We ran r2SCAN+rVV10 on NbFeSb(110) covered by Ti5Si3(10-10) and found that its shortest distance across the interface is 2.27 angstrom and its interfacial dipole energy is 0.788 eV.
When Bi2LuO4Br (P4/mmm, No. 123) is calculated with DFT-r2SCAN, the electron Fröhlich coupling constant is 1.37, the electron polaron binding energy is 61 meV, the conduction-band polaron mass is 0.34 mₑ and the average LO phonon energy is 44 meV.
When CoHfAs2 (P4/nmm, No. 129) is calculated with r2SCAN + SOC, the magnetization due to electron spin is 0.18 T.
When GaFeLa4 (P-1, No. 2) is calculated with DFT-r2SCAN, the highest spin moment in any atom-centred sphere is 2.56 Bohr magnetons.